DFT results

According to HSE06, triclinic lithium silver neptunium chloride (Li2AgNpCl8) (P-1, No. 2) has a calculated minimum direct band gap of 1.77 eV. According to r2SCAN, monoclinic barium gallium thorium nitride (BaGaThN3) (P21/m, No. 11) has an energy spacing of the two uppermost valence bands of 0.00 eV.